Simulation summary

Q: What does r2SCAN meta-GGA give for a silver interstitial defect in amorphous Ga–O (40 at.% Ga and 60 at.% O) (E_F = E_VBM, μ_Ag = E(fcc Ag) per atom, average over sites) (remark: the same calculation in HSE06 failed its lab check; a learned potential made the glass; only 1 of 6 sites gave a value)?
A: The formation energy (charge 0) is 3.95 eV.